Calculations on TaTi$_3$Mo$_4$ (space group Pmmm, #47) with PET-OMat-S (machine-learned potential) yield a conventional cell volume (8 atoms) of 128.6 Å³.
With GGA-PBEsol, we obtain for Mg$_2$CdHg$_3$S$_6$ (space group Cm, #8) a conventional cell volume of 582.3 Å³ and a number of atoms in the cell of 24.
Calculations on InAlP$_2$ (space group R3m, #160) with r2SCAN+D3(BJ)+SOC yield a unit cell volume (hexagonal axes) of 546.0 Å³, a number of atoms in the cell of 24 and a volume per atom of 22.75 Å³.
With SevenNet-l3i5 (machine-learned potential), we obtain for Na$_2$LiCoH$_6$ (space group Fm$\bar{3}$m, #225) a cell volume V of 350.2 Å³, a number of formula units Z of 4 and a volume per atom of 8.754 Å³.
With r²SCAN, we obtain for AlB (space group Im$\bar{3}$, #204) a cell volume (48 atoms) of 731.5 Å³.
With r2SCAN+rVV10, we obtain for VPo$_2$ (space group C2/m, #12) a unit cell volume of 170.6 Å³ and a number of formula units Z of 2.
With GGA-PBE, we obtain for TaNbSe$_5$ (space group Pm, #6) a volume of the unit cell (Z = 1) of 237.2 Å³ and a volume per atom of 33.89 Å³.
Calculations on InGa$_3$SeS$_3$ (space group P3m1, #156) with PET-OMAD-S+D3(BJ) (machine-learned potential) yield a unit cell volume of 175.8 Å³, a number of atoms in the cell of 8 and a volume per atom of 21.98 Å³.
Calculations on Mg$_3$Ag$_3$Al$_2$ (space group Immm, #71) with r²SCAN yield a unit-cell volume (Z = 2) of 283.5 Å³ and a volume per atom of 17.72 Å³.
Calculations on Hf3Nb5Cu3 (space group I4mm) with r²SCAN yield a cell volume V of 380.6 Å³, a number of formula units Z of 2 and a volume per atom of 17.30 Å³.
With r²SCAN, we obtain for SrNiAg (space group Cmcm, #63) a unit cell volume (12 atoms) of 274.8 Å³ and a volume per atom of 22.90 Å³.
Calculations on La$_2$Ni$_2$Zn (space group C2/m, #12) with r²SCAN yield a unit cell volume (Z = 2) of 203.4 Å³.
With r²SCAN, we obtain for Ti$_2$Pd$_3$Pt$_3$ (space group P6$_3$/mmc, #194) a volume of the unit cell (16 atoms) of 238.2 Å³ and a volume per atom of 14.89 Å³.
With r²SCAN, we obtain for MgSi$_{10}$N$_{14}$ (space group P2$_1$/m, #11) a cell volume V of 554.5 Å³ and a number of atoms in the cell of 50.
With GGA-PBEsol, we obtain for Sc$_3$In$_2$YN$_6$ (space group P2/m, #10) a unit-cell volume (Z = 1) of 146.8 Å³.
With GGA-PBEsol, we obtain for KRhF$_6$ (space group R$\bar{3}$, #148) a unit cell volume (hexagonal axes, 24 atoms) of 355.8 Å³.
With GGA-PBEsol, we obtain for Ga3B3As4Bi2 (space group P3m1) a volume of the unit cell (12 atoms) of 244.7 Å³.
Calculations on HfZrAu$_4$Cu$_2$Zn$_4$ (space group C2/m, #12) with AM05 yield a conventional cell volume of 379.8 Å³ and a number of atoms in the cell of 24.
With PET-OMat-S (machine-learned potential), we obtain for MnPb2 (space group I4/mcm) (remark: not the ground state) a unit cell volume of 287.7 Å³ and a number of formula units Z of 4.
With r²SCAN, we obtain for Y2Hf3Ge4 (space group Pnma) a volume of the conventional unit cell of 738.0 Å³ and a number of formula units Z of 4.
With r²SCAN, we obtain for SrHg$_3$Ti$_4$O$_{12}$ (space group R$\bar{3}$, #148) a cell volume (hexagonal axes) of 1394 Å³, a number of formula units Z of 6 and a volume per atom of 11.62 Å³.
Calculations on 1T-NbTe$_2$ (space group P$\bar{3}$m1, #164) with HSE06+D3(BJ) yield a volume of the conventional unit cell (Z = 1) of 71.82 Å³ and a volume per atom of 23.94 Å³.
With rSCAN, we obtain for HgZnS2 (space group P3m1) a unit cell volume of 90.42 Å³ and a number of formula units Z of 1.
With WC, we obtain for Mg3O2S (space group P-3m1) a unit-cell volume of 72.74 Å³ and a number of atoms in the cell of 6.